Simulation summary

bixbyite Y2O3, F–vacancy defect pair (F_O–V_Y) | r2SCAN (remark: the host may rearrange around F_O–v_Y(+1)) | metastable charge-state transition level (0/+) referenced to the VBM: 1.01 eV
rutile SnO2 in P42/mnm, C substituting for O (C_O) | HSE06 (remark: C_O(+4) may not be converged; the host may rearrange around C_O(+4)) | metastable charge-state transition level (4+/5+) referenced to the VBM: 0.94 eV | metastable charge-state transition level (4+/5+) under the CBM: 1.90 eV | metastable charge-state transition level (3+/4+) referenced to the VBM: 2.09 eV | metastable charge-state transition level (3+/4+) under the CBM: 0.75 eV
monoclinic Ga2O3, C–Ca defect pair (C_O–Ca_Ga) | r2SCAN (remark: the host may rearrange around C_O–Ca_Ga(+3); C_O–Ca_Ga(+3) may not be converged) | metastable charge-state transition level (2+/3+) referenced to the VBM: 1.40 eV
monoclinic HfO2 in P21/c, Si–Sr defect pair (Si_Hf–Sr_Hf) | HSE06 (remark: some electrons of Si_Hf–Sr_Hf(-4) may be the host's own) | metastable charge-state transition level (4-/3-) referenced to the VBM: 5.40 eV | metastable charge-state transition level (4-/3-) under the CBM: 0.28 eV